[WC] CoNi2Sn6 [I4/mmm]: cell volume V (Z = 2) = 352.4 Å³